| compound | symmetry | theory | result |
|---|---|---|---|
| B2 cobalt monoaluminide | - | MACE-MPA-0 (machine-learned potential) | unit cell volume (2 atoms) 23.16 Å³ |
| C3H5N3O8 | Cmc2_1 | r²SCAN+D3(BJ) | unit cell volume 756.6 Å³; number of atoms in the cell 76 |
| Zr2Ta2NbAl15 | P4/mmm | DFT-PBEsol | conventional cell volume 324.8 Å³; number of atoms in the cell 20 |
| NaCr3Fe2O8 | R-3m | PBE+U | unit cell volume (hexagonal axes) 462.4 Å³; number of formula units Z 3; volume per atom 11.01 Å³ |